Computed values

Compound; Space group; Method; Result
La3Co2NiSn3; #189; r²SCAN; conventional cell volume (Z = 1) 195.4 Å³
CaOsO3; I4/mcm; MACE-MPA-0 (machine-learned potential); conventional cell volume (Z = 4) 239.9 Å³
CoIn; #221; vdW-DF-cx; "conventional cell volume (Z = 1) 29.27 Å³; volume per atom 14.63 Å³"
NbWCu2Rh2; #44; SevenNet-l3i5 (machine-learned potential); "conventional cell volume 173.9 Å³; number of atoms in the cell 12"
Mg2LaInSi; #107; PET-OMAD-S (machine-learned potential); "conventional cell volume (10 atoms) 233.4 Å³; volume per atom 23.34 Å³"
Sr2SnS3; #12; HSE06; "conventional cell volume 642.8 Å³; number of formula units Z 4"
Zr2ZnO; Cmcm; SevenNet-l3i5 (machine-learned potential); "conventional cell volume 258.6 Å³; number of formula units Z 4; volume per atom 16.16 Å³"
Pt4GeSi3; #26; GGA-PBE; "conventional cell volume 252.2 Å³; number of formula units Z 2"
Ti2O3F; C2/m; r2SCAN+rVV10; "conventional cell volume 134.2 Å³; number of formula units Z 2"
HgCl2; #122; MACE-MPA-0 (machine-learned potential); conventional cell volume (12 atoms) 433.6 Å³
NaAl2TaO6; #148; GGA-PBEsol; conventional cell volume (hexagonal axes, 30 atoms) 329.9 Å³
Hf2MnFe4Pt; Fd-3m; r²SCAN; conventional cell volume (128 atoms) 1900 Å³
Hf2V3N5; #166; GGA-PBEsol; conventional cell volume (hexagonal axes, Z = 3) 288.5 Å³
HfSi2; Fddd; GGA-PBE; conventional cell volume (Z = 8) 388.7 Å³
KNaNb2O4; #164; r2SCAN+rVV10; "conventional cell volume (8 atoms) 93.04 Å³; volume per atom 11.63 Å³"
Ni2PdInSn2; #74; r²SCAN; conventional cell volume (24 atoms) 436.9 Å³
Hf3GeO8; #215; r²SCAN; "conventional cell volume 127.8 Å³; number of atoms in the cell 12"
Sr4Ta2O9; P-3c1; r2SCANh; "conventional cell volume 455.7 Å³; number of atoms in the cell 30"
Bi4Si3S12; #220; r²SCAN; "conventional cell volume 1934 Å³; number of formula units Z 4; volume per atom 25.45 Å³"
KLaNbMoO6; P63/mmc; r²SCAN; "conventional cell volume 521.6 Å³; number of atoms in the cell 40"
δ-HfN; -; GGA-PBEsol; conventional cell volume (Z = 4) 91.00 Å³
YIn7Ga24O48; #8; B3LYP; conventional cell volume (Z = 2) 1966 Å³
Ga2Sn2S5; #33; r²SCAN; "conventional cell volume 871.9 Å³; number of atoms in the cell 36; volume per atom 24.22 Å³"
NiHfO4; #13; r²SCAN; conventional cell volume (Z = 2) 119.3 Å³
BaLi4As2; #166; AM05; "conventional cell volume (hexagonal axes, Z = 3) 430.5 Å³; volume per atom 20.50 Å³"
tetragonal Mn2B; #140; GGA-PBEsol; conventional cell volume (12 atoms) 102.2 Å³
InGaAl2O6; Cm; SevenNet-0 (machine-learned potential); "conventional cell volume 223.1 Å³; number of atoms in the cell 20; volume per atom 11.16 Å³"
Y12Co6Si; #204; r²SCAN; "conventional cell volume 898.3 Å³; number of atoms in the cell 38"
Mn5Cr3Co4Ge4; #215; MACE-MPA-0 (machine-learned potential); conventional cell volume (Z = 1) 192.0 Å³
NiAgCu2; #160; MACE-MPA-0 (machine-learned potential); "conventional cell volume (hexagonal axes) 160.4 Å³; number of atoms in the cell 12"
K2Zn2Cr2O7; #34; PBE+U; conventional cell volume (26 atoms) 456.8 Å³
Rb2CaThO4; P2/m; GGA-PBEsol; "conventional cell volume 144.4 Å³; number of formula units Z 1"